AMSET without the carriers' screening of phonons (r2SCAN's bands fitted to HSE06's, with spin-orbit coupling) predicts that PbPtS (P213) (temperature: 600, bands: hse06, carriers: holes, doping: 19) has an AMSET thermopower at 600 K for 10¹⁹ cm⁻³ hole doping of 301 μV K⁻¹.